Calculated properties

According to r²SCAN+rVV10, Mg3CdBr8 (R-3m) has a distance to the next valence band of 0.00 eV. At the r²SCAN+rVV10 level, K5Na3Cl8 (R-3m) shows a distance to the next valence band of 0.00 eV. According to r²SCAN, Ba(BF4)2 (R-3m) has a distance to the next valence band of 0.00 eV. According to r²SCAN+rVV10, C20H26Cl4F2N8P4 (P-1) has a distance to the next valence band of 0.00 eV. According to r²SCAN+rVV10, Rb2TeCl4F2 (C2/m) has a distance to the next valence band of 1.05 eV. At the r²SCAN level, CuInSb2S5 (Cmc2_1) shows a distance to the next valence band of 0.12 eV. According to r²SCAN+rVV10, Ag2HgI4 (P-42m) has a distance to the next valence band of 0.00 eV. According to r²SCAN, beta-Ca3Al2N4 has a distance to the next valence band of 0.17 eV. At the r²SCAN+rVV10 level, Sn(SH)I (C2/m) shows a distance to the next valence band of 0.15 eV. According to r²SCAN, Dy(SO4)F (Pnma) has a distance to the next valence band of 0.03 eV. At the r²SCAN+rVV10 level, Tl3Ca2PaS6 (C2/m) shows a distance to the next valence band of 0.59 eV. At the r²SCAN level, Cu2SiS3 (Cmc2_1) shows a distance to the next valence band of 0.28 eV. At the r²SCAN level, LiGa(SeO4)2 (C2/m) shows a distance to the next valence band of 0.29 eV. At the r²SCAN level, pyrochlore Cd2Nb2O7 shows a distance to the next valence band of 0.00 eV. According to r²SCAN, K2UTiN4 (P2/m) has a distance to the next valence band of 0.72 eV. At the r²SCAN+rVV10 level, BaB2Se4 (Cc) shows a distance to the next valence band of 0.06 eV. At the r²SCAN+rVV10 level, RbNaTiBr6 (P312) shows a distance to the next valence band of 0.00 eV. At the r²SCAN level, PbCdZnF6 (P-31c) shows a distance to the next valence band of 0.43 eV. According to r²SCAN+rVV10, In3I2Cl (I4/mmm) has a distance to the next valence band of 0.36 eV. At the r²SCAN level, Tl3Sc(PO4)2 (P-3m1) shows a distance to the next valence band of 0.00 eV. At the r²SCAN+rVV10 level, C8H10N2O7S (P-1) shows a distance to the next valence band of 0.35 eV. According to r²SCAN+rVV10, C11H17FN8O3 (P-1) has a distance to the next valence band of 0.00 eV. At the r²SCAN level, Pb4SnF10 (R-3m) shows a distance to the next valence band of 1.07 eV. At the r²SCAN level, BiAlV2O8 (P-3m1) shows a distance to the next valence band of 0.08 eV. According to r²SCAN, MgB2S4 (P2_1/c) has a distance to the next valence band of 0.00 eV. At the r²SCAN level, BaErAgS3 (C2/m) shows a distance to the next valence band of 0.50 eV. At the r²SCAN+rVV10 level, C28H34N4O2 (P-1) shows a distance to the next valence band of 0.00 eV. According to r²SCAN+rVV10, Ca2O(OH)2 (P-3m1) has a distance to the next valence band of 0.00 eV. According to r²SCAN+rVV10, C23H14Br2O (P-1) has a distance to the next valence band of 0.05 eV. At the r²SCAN level, Rb3Rh2IrSe6 (C2/m) shows a distance to the next valence band of 0.14 eV. According to r²SCAN, LaInO3 (P63/mmc) has a distance to the next valence band of 0.00 eV. According to r²SCAN, SnGe2Si (I-42d) has a distance to the next valence band of 0.00 eV.